Calculated properties

[r²SCAN+rVV10] PbAs2O6 (No. 162): density-of-states mass of the electrons = 0.38 mₑ, density-of-states mass of the holes = 1.09 mₑ, electrons' least distance to the next band, among the states near their edge = 2.05 eV, electron mass in the lightest direction = 0.37 mₑ, electron mass in the heaviest direction = 0.42 mₑ, distance from the electrons' edge to the other spin's = 0.00 eV
[r²SCAN] Lu3Sb5O12 (No. 217): density-of-states mass of the electrons = 10.09 mₑ, density-of-states mass of the holes = 7.19 mₑ, electrons' least distance to the next band, among the states near their edge = 0.00 eV, electron mass in the lightest direction = 2.91 mₑ, electron mass in the heaviest direction = 2.91 mₑ, distance from the electrons' edge to the other spin's = 0.00 eV
[a calculation of effective masses (r²SCAN on HSE06's structure, without spin-orbit coupling)] Na2MgSiO4 (No. 7): density-of-states mass of the electrons = 0.46 mₑ, density-of-states mass of the holes = 7.08 mₑ, mean hole mass = 7.05 mₑ, electrons' least distance to the next band, among the states near their edge = 2.84 eV, electron mass in the lightest direction = 0.46 mₑ, electron mass in the heaviest direction = 0.47 mₑ
[r²SCAN+rVV10] Cu2Al2Te3S (C2): density-of-states mass of the electrons = 0.25 mₑ, density-of-states mass of the holes = 0.67 mₑ, electrons' least distance to the next band, among the states near their edge = 0.66 eV, electron mass in the lightest direction = 0.24 mₑ, electron mass in the heaviest direction = 0.31 mₑ, distance from the electrons' edge to the other spin's = 0.00 eV
[r²SCAN] YBi15O24 (No. 6): density-of-states mass of the electrons = 0.36 mₑ, density-of-states mass of the holes = 4.26 mₑ, electrons' least distance to the next band, among the states near their edge = 0.49 eV, electron mass in the lightest direction = 0.33 mₑ, electron mass in the heaviest direction = 0.42 mₑ, distance from the electrons' edge to the other spin's = 0.00 eV
[r²SCAN+rVV10] cesium tetraperoxotungstate (No. 14): density-of-states mass of the electrons = 12.14 mₑ, density-of-states mass of the holes = 17.67 mₑ, electrons' least distance to the next band, among the states near their edge = 0.00 eV, electron mass in the lightest direction = 11.38 mₑ, distance from the electrons' edge to the other spin's = 0.00 eV, electrons' distance to the next band at their edge = 0.01 eV
[a calculation of effective masses (r²SCAN on HSE06's structure, without spin-orbit coupling)] GaAlN2 (Pmc21): density-of-states mass of the electrons = 0.26 mₑ, density-of-states mass of the holes = 2.31 mₑ, mean hole mass = 1.58 mₑ, electrons' least distance to the next band, among the states near their edge = 2.07 eV, electron mass in the lightest direction = 0.26 mₑ, electron mass in the heaviest direction = 0.28 mₑ